Zr6ON2 (Pnnm) by DFT-PBEsol -> ωln 23.4 meV, clean-limit London penetration depth 105 nm, intrinsic coherence length ξ0 66 nm, superconducting gap anisotropy on the Fermi surface 45 %, λ⟨ω²⟩ 520 meV²
ScHf3 (Cmcm) by DFT-r2SCAN -> ωln 13.6 meV, r2SCAN product λ⟨ω²⟩ of EPC constant and mean square phonon frequency 82 meV²